Simulation summary

1. Ac₅U₂S₁₂ in C2/m: r2SCAN+rVV10 energy above hull 80 meV/atom, cohesive energy 5.83 eV/atom, states at Fermi level 0.08 per eV per atom, unenhanced Sommerfeld coefficient 3.4 mJ/(mol K²), density 5.89 g/cm³, formation energy with spin-orbit coupling -2.251 eV/atom
2. CeAgCd₂ in Fm3̄m: DFT (r2SCAN) energy above hull 65 meV/atom, cohesive energy 2.47 eV/atom, states at Fermi level 0.46 per eV per atom, unenhanced Sommerfeld coefficient 4.32 mJ/(mol K²), density 8.40 g/cm³